We ran PBEsol+D3 on BaSrTe$_2$ in R$\bar{3}$m (+3% axial strain in the [11$\bar{2}$0] direction) and found that its E(ε) − E(0) is 3.982 meV atom⁻¹ and its uniaxial stress (+ tensile, − compressive) is 1.146 GPa.
We ran DFT (r2SCAN) on a (101) slab of beta-bismuth oxide (terminated by Bi over O) and found that its surface energy per unit area is 0.4 J/m².
When Sr$_2$PdSn$_6$ in Cmce is calculated with DFT (PBEsol), the K$_0$ is 52 GPa.
When Pd$_8$As$_2$S in C2/m is calculated with DFT (r2SCAN), the R(450 nm) is 49 %, the R(550 nm) is 48 %, the R(633 nm) is 50 % and the R(650 nm) is 51 %.